S substituting for O in NaPdO6I (P312) (16.7% S) was studied in r2SCANh, where its calculated maximum bandgap in the neighbourhood of the Fermi energy equals 2.290 eV and its calculated E$_{LUMO}$ − E$_{HOMO}$ equals 2.290 eV.
tetragonal CsMg$_2$Zn$_2$As$_3$ (P$\bar{4}$m2, tetragonal) was studied in LDA+U, where its calculated maximum bandgap in the neighbourhood of the Fermi energy equals 0.983 eV and its calculated E$_{LUMO}$ − E$_{HOMO}$ equals 0.983 eV.
The point defect V$_\text{P}^{0}$ (next to 2 Al and 2 In) in orthorhombic In$_2$AlP$_3$ (C222$_1$, orthorhombic) (24-atom cell) was studied in HSE06, where its calculated maximum bandgap in the neighbourhood of the Fermi energy equals 0.891 eV and its calculated E$_{LUMO}$ − E$_{HOMO}$ equals 0.000 eV.
The point defect Na$_\text{Al}$ in CaTi2O4-type MgAl$_2$O$_4$ (8.33% Na) was studied in HSE06, where its calculated maximum bandgap in the neighbourhood of the Fermi energy equals 5.620 eV, its calculated E$_{LUMO}$ − E$_{HOMO}$ equals 0.946 eV, its total spin magnetic moment of the cell equals 2 Bohr magnetons and its largest on-site spin moment equals 0.665 Bohr magnetons.
Within PBEsol+D3(BJ), cubic Sr$_4$As$_2$Te (Fd$\bar{3}$m, cubic) is found to have a calculated maximum bandgap in the neighbourhood of the Fermi energy of 1.165 eV and a calculated E$_{LUMO}$ − E$_{HOMO}$ of 1.165 eV.
Within HSE06, the point defect N$_\text{O}$ (site 2 of 2) in rhombohedral ZnCr$_2$SnO$_6$ (R3, rhombohedral) (1 in 24) (remark: doubtful) is found to have a calculated maximum bandgap in the neighbourhood of the Fermi energy of 1.744 eV.
Within HSE06+D3(BJ), Sb substituting for Te (next to 1 Hg and 3 Zn) in HgZnSTe (P2) (8.33% Sb) is found to have a calculated maximum bandgap in the neighbourhood of the Fermi energy of 1.089 eV and a calculated E$_{LUMO}$ − E$_{HOMO}$ of 0.000 eV.
The point defect Bi$_\text{Cu}$ in monoclinic H$_2$CuSe$_2$O$_6$ (P2$_1$/c, monoclinic) (1 in 4) was studied in PBEsol (remark: not the ground state; doubtful), where its calculated maximum bandgap in the neighbourhood of the Fermi energy equals 1.031 eV.
The point defect V$_\text{O}^{0}$ (site 6 of 6) in rhombohedral Mg$_3$InAlO$_6$ (R3m, rhombohedral) (33-atom cell) was studied in PBEsol, where its calculated maximum bandgap in the neighbourhood of the Fermi energy equals 1.290 eV and its calculated E$_{LUMO}$ − E$_{HOMO}$ equals 1.290 eV.
Within DD-r2SCANH, the point defect La$_\text{Sc}$ (site 1 of 2) in rhombohedral Lu$_3$ScO$_6$ (R$\bar{3}$, rhombohedral) (1 in 4) is found to have a calculated maximum bandgap in the neighbourhood of the Fermi energy of 6.313 eV and a calculated E$_{LUMO}$ − E$_{HOMO}$ of 6.313 eV.
Within PBEsol, a two-dimensional crystal of YInI$_6$ is found to have a calculated maximum bandgap in the neighbourhood of the Fermi energy of 1.799 eV and a calculated E$_{LUMO}$ − E$_{HOMO}$ of 1.799 eV.
Within HSE06, the point defect Cu$_\text{Ge}$ (site 2 of 3) in wollastonite-type CaGeO$_3$ (1 in 6) is found to have a calculated maximum bandgap in the neighbourhood of the Fermi energy of 2.595 eV, a calculated E$_{LUMO}$ − E$_{HOMO}$ of 2.029 eV, a total spin magnetic moment of the cell of 3 Bohr magnetons and a largest on-site spin moment of 1.085 Bohr magnetons.
A neutral O vacancy (site 2 of 5) in TaVO5 (Pmc21) (28-atom cell) was studied in HSE06, where its calculated maximum bandgap in the neighbourhood of the Fermi energy equals 1.238 eV, its calculated E$_{LUMO}$ − E$_{HOMO}$ equals 0.000 eV, its total spin magnetic moment of the cell equals 2 Bohr magnetons and its largest on-site spin moment equals 0.435 Bohr magnetons.
Within HSE06, the point defect Cd$_\text{Zn}$ (site 3 of 4) in orthorhombic Zn$_6$SSe$_5$ (Pmm2, orthorhombic) (1 in 24) is found to have a calculated maximum bandgap in the neighbourhood of the Fermi energy of 2.342 eV and a calculated E$_{LUMO}$ − E$_{HOMO}$ of 2.342 eV.
The point defect C$_\text{B}$ in cubic CsB$_3$H$_3$ (Fm$\bar{3}$m, cubic) (1 in 24) was studied in PBEsol, where its calculated maximum bandgap in the neighbourhood of the Fermi energy equals 3.896 eV and its calculated E$_{LUMO}$ − E$_{HOMO}$ equals 0.000 eV.
rhombohedral In$_2$Ga$_3$Al$_2$P$_7$ (R3m, rhombohedral) was studied in r2SCAN, where its calculated maximum bandgap in the neighbourhood of the Fermi energy equals 1.474 eV and its calculated E$_{LUMO}$ − E$_{HOMO}$ equals 1.474 eV.